AlAg$_{2}$BC$_{2}$ [P$\bar{6}$m2, hexagonal] was studied in MACE-MPA-0 (machine-learned potential) (remark: doubtful: it relaxed to a cell whose proportions differ from the given one's by over 8%), where its volume of the conventional unit cell equals 77.33 Å³ and its number of formula units Z equals 1.
NiZrSc [Pnma, orthorhombic] was studied in r2SCAN meta-GGA, where its volume of the conventional unit cell (12 atoms) equals 225.8 Å³.
Within DFT-LDA, hexagonal ThCo$_2$H$_2$ [#191] is found to have a volume of the conventional unit cell of 52.85 Å³ and a number of atoms in the cell of 5.
tetragonal LiIn$_2$AsS$_2$ [#119] was studied in N12, where its volume of the conventional unit cell (Z = 2) equals 288.8 Å³.
Within r²SCAN+rVV10, ZrCs$_{2}$Cl$_{4}$F$_{2}$ [C2/m, monoclinic] is found to have a volume of the conventional unit cell of 519.5 Å³ and a number of formula units Z of 2.
chalcopyrite Ga2PAs [I-42d] was studied in DFT (PBEsol), where its volume of the conventional unit cell (16 atoms) equals 341.2 Å³ and its volume per atom equals 21.32 Å³.
Within MACE-MPA-0 (machine-learned potential), manganese silicon nitride (MnSiN$_{2}$) [Pna2$_{1}$, orthorhombic] is found to have a volume of the conventional unit cell of 177.5 Å³, a number of atoms in the cell of 16 and a volume per atom of 11.09 Å³.
MoS2 [P42/mnm] was studied in SCAN, where its volume of the conventional unit cell (6 atoms) equals 110.3 Å³.
methane (CH$_{4}$) [I$\bar{4}$3m, cubic] was studied in HSE06+D3 (remark: doubtful: two programs disagree under rVV10), where its volume of the conventional unit cell (10 atoms) equals 93.96 Å³.
Co$_{3}$Fe$_{4}$P$_{6}$O$_{24}$ [P$\bar{1}$, triclinic] was studied in r²SCAN+U, where its volume of the conventional unit cell equals 409.6 Å³ and its number of formula units Z equals 1.
AlTl$_{2}$LiF$_{6}$ [Fm$\bar{3}$m, cubic] was studied in r²SCAN+rVV10, where its volume of the conventional unit cell (Z = 4) equals 527.2 Å³ and its volume per atom equals 13.18 Å³.
Within DFT (PBEsol), MgHfZrAg [P4mm] is found to have a volume of the conventional unit cell of 81.37 Å³ and a number of atoms in the cell of 4.
protactinium tetrabromide (PaBr$_{4}$) [I4$_{1}$/amd, tetragonal] was studied in r2SCAN meta-GGA, where its volume of the conventional unit cell (20 atoms) equals 643.4 Å³.
calcite-type cadmium carbonate was studied in r2SCAN meta-GGA, where its volume of the conventional unit cell (hexagonal axes, 30 atoms) equals 345.0 Å³.
silicon dioxide (SiO$_{2}$) [C222$_{1}$, orthorhombic] was studied in r2SCAN meta-GGA, where its volume of the conventional unit cell equals 357.1 Å³ and its number of formula units Z equals 8.
Within WC, wurtzite CdS [P63mc] is found to have a volume of the conventional unit cell (Z = 2) of 98.57 Å³.